First-principles data

Task: estimate the DFT-PBE result for rhombohedral Al2CuCo [No. 160].
Answer: cell volume V (hexagonal axes) 161.5 Å³ and number of atoms in the cell 12

Q: What does r2SCAN+rVV10 give for rhombohedral Ag3Fr3As2 [No. 166]?
A: The unit cell volume (hexagonal axes, Z = 3) is 806.9 Å³.

Task: estimate the rev-vdW-DF2 result for orthorhombic AuRbS [No. 63].
Answer: unit cell volume 355.7 Å³ and number of formula units Z 4

Q: What does r2SCAN0 give for tetragonal PdCa15O16 [No. 131]?
A: The unit cell volume (Z = 2) is 798.7 Å³.

Q: What does DFT-r2SCAN give for NaCl-type praseodymium(III) nitride?
A: The cell volume V (8 atoms) is 141.8 Å³ and the volume per atom is 17.73 Å³.

Task: estimate the DFT-r2SCAN result for monoclinic InAl2Sc3N6 [No. 8].
Answer: cell volume V 258.6 Å³ and number of atoms in the cell 24

Q: What does SevenNet-l3i5 (machine-learned potential) give for CsCl-type RuSi [Pm-3m]?
A: The unit-cell volume (Z = 1) is 25.41 Å³.

Task: estimate the DFT-r2SCAN result for orthorhombic SnMoTi [No. 63].
Answer: conventional cell volume (12 atoms) 214.2 Å³

Task: estimate the WC result for rhombohedral HgMgSi2S6 [No. 146].
Answer: volume of the unit cell (hexagonal axes) 560.7 Å³ and number of formula units Z 3

Task: estimate the SevenNet-l3i5 (machine-learned potential) result for Zr2Ni2GeSb [I-42d].
Answer: cell volume (Z = 4) 445.6 Å³

Task: estimate the DFT-r2SCAN result for Tc2BeB2 [P4/mbm].
Answer: unit cell volume 93.90 Å³ and number of atoms in the cell 10

Task: estimate the DFT-r2SCAN result for Hf2ON2 [P1].
Answer: unit cell volume 507.6 Å³, number of atoms in the cell 40 and volume per atom 12.69 Å³

Q: What does SCAN give for tetragonal Pd2LaGe2 [No. 139]?
A: The unit-cell volume (10 atoms) is 191.6 Å³.

Task: estimate the r2SCAN+SOC result for monoclinic Sn2Pd2Sr [No. 12].
Answer: volume of the conventional unit cell (Z = 2) 238.8 Å³

Task: estimate the DFT-r2SCAN result for orthorhombic PtLa3 [No. 63].
Answer: volume of the conventional unit cell 508.3 Å³ and number of formula units Z 4

Q: What does r2SCAN+rVV10 give for TaI3F6 [P1]?
A: The unit-cell volume is 239.8 Å³, the number of formula units Z is 1 and the volume per atom is 23.98 Å³.

Task: estimate the PET-OMAD-S (machine-learned potential) result for orthorhombic MoTa2Ti [No. 71].
Answer: conventional cell volume 133.6 Å³, number of atoms in the cell 8 and volume per atom 16.70 Å³

Task: estimate the rVV10 result for cubic AlTaTi2 [No. 225].
Answer: unit cell volume (Z = 4) 271.4 Å³ and volume per atom 16.96 Å³

Task: estimate the r2SCAN+rVV10 result for tetragonal Be6Mg2PoTe7 [No. 115].
Answer: unit cell volume 402.1 Å³, number of atoms in the cell 16 and volume per atom 25.13 Å³

Q: What does vdW-DF3-opt1 give for WPd2Ag [P4/mmm]?
A: The unit cell volume (Z = 1) is 61.57 Å³.

Task: estimate the DFT-r2SCAN result for orthorhombic HfKCsO3 [No. 63].
Answer: unit cell volume 478.8 Å³, number of formula units Z 4 and volume per atom 19.95 Å³

Task: estimate the DFT-r2SCAN result for TaTiCo2 [P4/mmm].
Answer: unit cell volume 53.93 Å³ and number of atoms in the cell 4

Task: estimate the revPBE+D3(BJ) result for BaSnGe2 [Cmcm].
Answer: unit-cell volume 435.7 Å³, number of formula units Z 4 and volume per atom 27.23 Å³

Task: estimate the DFT-HSE06 result for trigonal FeGeSbO6 [No. 163].
Answer: unit cell volume 187.7 Å³ and number of atoms in the cell 18